Computed values

formula & symmetry & system & theory & remark & result & measured \\
\hline
ZnO & P3m1 & +3.6% biaxial strain in the (0001) plane & TASK & - & hole mass (harmonic mean over directions) 0.878 m_e & unstrained ZnO (wurtzite, P63mc): hole mass = 0.59 m_e \\
TlCdP$_{3}$O$_{6}$ & R3, no. 146 & - & DFT-r2SCAN & doubtful & hole mass (harmonic mean over directions) 1.563 m_e & - \\
TlRb$_{2}$SbO$_{4}$ & Imm2, no. 44 & - & AM05 & doubtful & hole mass (harmonic mean over directions) 1.222 m_e & - \\
C$_{20}$H$_{17}$ClN$_{2}$O$_{4}$ & P1, no. 1 & pressure: 4 GPa & rVV10 & doubtful & hole mass (harmonic mean over directions) 2.388 m_e & - \\
KRb3BeP2 & R3m & - & DFT (LDA) & - & hole mass (harmonic mean over directions) 1.742 m_e; energy of mixing from Rb4BeP2 and K4BeP2 in the R-3m structure 6.130 meV/atom & - \\
PbZrSn$_{2}$O$_{6}$ & P4mm, no. 99 & pressure: 5 GPa & DFT (LDA) & - & hole mass (harmonic mean over directions) 0.731 m_e & - \\
C$_{4}$H$_{6}$N$_{6}$S$_{3}$ & C2/c, no. 15 & - & r2SCAN+rVV10 & - & hole mass (harmonic mean over directions) 1.942 m_e & - \\
MgCdZnS3 & P63mc & - & SCAN+rVV10 & - & hole mass (harmonic mean over directions) 0.663 m_e & - \\
SiO2 & P21 & - & DFT (LDA) & doubtful & hole mass (harmonic mean over directions) 2.250 m_e & - \\
HfZrMo4O16 & C2 & at 10 GPa & DFT-r2SCAN & - & hole mass (harmonic mean over directions) 1.875 m_e & - \\
C$_{16}$H$_{6}$S$_{6}$ & C2/c, no. 15 & pressure: 3 GPa & r2SCAN+D3(BJ)-ATM & - & hole mass (harmonic mean over directions) 0.965 m_e & - \\
NiCuSbS$_{3}$ & P2$_{1}$2$_{1}$2$_{1}$, no. 19 & biaxially strained by -0.5% in the (001) plane & DFT-PBEsol & doubtful: the gap is so narrow that the bands may be inverted & hole mass (harmonic mean over directions) 0.578 m_e & - \\
PbHgBeSe$_{4}$ & I$\bar{4}$, no. 82 & - & DFT-r2SCAN & - & hole mass (harmonic mean over directions) 0.143 m_e; shear modulus (Hill average) 16.46 GPa; Young's modulus (Hill average) 42.83 GPa; elastic constant C11 49.18 GPa; elastic constant C12 24.01 GPa & - \\
ZnBa$_{2}$F$_{6}$ & I4/mmm, no. 139 & -3% (110) biaxial strain, out-of-plane dimension fixed & DFT-PBEsol & doubtful & hole mass (harmonic mean over directions) 4.057 m_e & - \\
Sc2Se2Te & Immm & - & DFT (LDA) & - & hole mass (harmonic mean over directions) 0.219 m_e & - \\
LaHI$_{2}$ & P6$_{3}$/mmc, no. 194 & - & r2SCAN-L & - & hole mass (harmonic mean over directions) 2.295 m_e & - \\
rubidium potassium barium antimonide RbKBa2Sb2 & P-6m2, no. 187 & - & DFT-PBEsol & doubtful: the gap is so narrow that the bands may be inverted & hole mass (harmonic mean over directions) 0.154 m_e & - \\
Cd2Zn3Se4Te & R3m & - & DFT-r2SCAN & - & hole mass (harmonic mean over directions) 0.277 m_e & - \\
KHBrI & Pm, no. 6 & - & DFT (LDA) & - & hole mass (harmonic mean over directions) 0.553 m_e & - \\
SnGeS$_{2}$Se$_{2}$ & Cm, no. 8 & - & DFT (LDA) & - & hole mass (harmonic mean over directions) 0.535 m_e & - \\
Na2LiTaS4 & P-42m & - & rSCAN & doubtful & hole mass (harmonic mean over directions) 3.605 m_e & - \\
BeTe & F-43m & - & mBJ & - & hole mass (harmonic mean over directions) 0.326 m_e & - \\
LaSbO4 & C2/c & - & TM & doubtful & hole mass (harmonic mean over directions) 1.878 m_e & - \\
ScSb3Se4Te2 & Cm & - & r2SCAN+D3(BJ) & - & hole mass (harmonic mean over directions) 0.527 m_e & - \\
TiSiO4 & F-43m & - & DFT-PBEsol & doubtful & hole mass (harmonic mean over directions) 1.658 m_e & - \\
HgCd$_{2}$SSe$_{2}$ & P3m1, no. 156 & - & r2SCAN+SOC & - & hole mass (harmonic mean over directions) 0.104 m_e & - \\
HfLi$_{2}$K$_{2}$S$_{4}$ & C2/m, no. 12 & same cell size and shape as K$_{2}$Li$_{2}$HfSe$_{4}$ & DFT-HSE06 & doubtful & hole mass (harmonic mean over directions) 0.788 m_e & - \\
Al$_{2}$Ba$_{2}$O$_{5}$ & I$\bar{4}$2m, no. 121 & - & HLE16 & doubtful & hole mass (harmonic mean over directions) 3.150 m_e & - \\
Cd$_{5}$SSe$_{3}$Te & R3m, no. 160 & - & DFT-r2SCAN & - & hole mass (harmonic mean over directions) 0.290 m_e & - \\
YRb$_{3}$Cl$_{6}$ & R$\bar{3}$, no. 148 & - & DFT-PBEsol & doubtful & hole mass (harmonic mean over directions) 4.243 m_e & - \\
AgAlSiSe4 & I-4 & - & DFT-r2SCAN & - & hole mass (harmonic mean over directions) 0.922 m_e & - \\
Tl$_{3}$KBr$_{4}$ & Pm$\bar{3}$m, no. 221 & - & DFT (LDA) & - & hole mass (harmonic mean over directions) 0.293 m_e; energy of mixing from KBr and TlBr in the Fm-3m structure -5.353 meV/atom & - \\